Formula & Space group & System & Theory & Remark & Result \\
\hline
P63/mmc Mg(10-10) on I41md NbAs(101), fit 3 & - & - & r²SCAN+rVV10 & - & ideal work of separation 1.85 J/m^2; shortest nearest-neighbor distance across the interface 2.54 Å; contact potential difference -0.740 eV \\
nickel rhodium phosphide (Ni2RhP) & I-4, #82 & (100) slab & r²SCAN & - & workfunction 4.82 eV \\
YTiZn2 & P4/mmm & - & r²SCAN & - & density of electronic states at εF 0.44 per eV per atom \\
Pb5SSe2Te2 & Imm2, #44 & (010) slab, 9.3 Å thick layer & HSE & - & calculated energy gap 1.13 eV \\
Y-Cu-Zn-Ga compound Y4CuZn2Ga & R-3m, #166 & - & r²SCAN & - & interband ε2 at 3 eV 15; interband ε2 at 5 eV 6.5 \\
calcium tin fluoride (Ca2SnF8) & C2/m, #12 & - & r²SCAN & doubtful & hole eff. mass (directional harmonic avg.) 4.606 m₀ \\
β-Al0.75In0.5Ga0.75O3/β-Al1.25In0.5Ga0.25O3 heterojunction (substrate: β-Al0.75In0.5Ga0.75O3(−201)) & - & - & a dielectric-dependent hybrid with spin–orbit coupling & - & ΔEc (second layer relative to the first layer) 0.382 eV; calculated bandgap of the first layer 4.957 eV; calculated bandgap of the second layer 5.556 eV \\
cesium sodium tin phosphide (Cs3Na2SnP3) & Cmce, #64 & - & r²SCAN+rVV10 & - & shear modulus of elasticity 13.0 GPa; tensile modulus 32.8 GPa; Poisson ratio 0.26; density ρ 3.91 g/cm³; bulk modulus 23.0 GPa; A^U 0.62 \\
Mn-Ga-Al-In compound Mn4Ga4Al3In & Imm2, #44 & - & GGA-PBEsol & - & density ρ 6.011 g/cm³; mean nearest-neighbour distance 2.487 Å; a 5.296 Å; unit-cell parameter b 8.417 Å; c 8.607 Å; average nearest-neighbor distance around Al (CN = 10) 2.729 Å \\
lanthanum oxyselenide & I4/mmm, #139 & - & r²SCAN & - & Fröhlich polaron constant α of conduction electrons 2.83; e⁻ polaron binding energy 110 meV; electron polaron mass 1.8 m₀; Fröhlich polaron coupling constant for holes 3.13; polaron binding energy Ep (holes) 123 meV \\
lanthanum magnesium chromium oxide (La2MgCrO6) & C2/m, #12 & - & r²SCAN with spin–orbit coupling & - & magnetocrystalline anisotropy energy per unit volume 0.014 MJ/m³ \\
La-Pd-Zn compound La3Pd8Zn & R3m, #160 & - & r²SCAN & - & electric field gradient Vzz at Zn -4.03 ×10²¹ V/m²; Zn quadrupolar asymmetry parameter ηQ 0.00; Zn quadrupolar coupling constant CQ (absolute value) 11.9 MHz; highest Zn NQR frequency 3.57 MHz \\
copper mercury phosphide (Cu2Hg3P10) & R3m, #160 & - & r²SCAN & - & compression modulus 71 GPa \\
scandium titanium nitride (Sc2TiN3) & I4/mmm, #139 & - & r²SCAN & - & average net Bader charge per Sc atom 1.83 e; average net Bader charge per Ti atom 1.90 e; average net Bader charge per N atom -1.85 e \\
Ba-Ca-In-Sn compound BaCaIn2Sn2 & P-3m1, #164 & - & r²SCAN & - & minimum In–Sn interatomic distance 2.87 Å; minimum Ca–Sn interatomic distance 3.34 Å; minimum Ba–In interatomic distance 3.55 Å \\
rubidium silver copper selenide (RbAg2CuSe2) & Pnnm, #58 & - & r²SCAN+rVV10 & - & effective mass of electrons along the crystallographic c axis 0.36 m₀; electron mass parallel to the b-axis 0.87 m₀; electron effective mass along the a axis 2.8 m₀ \\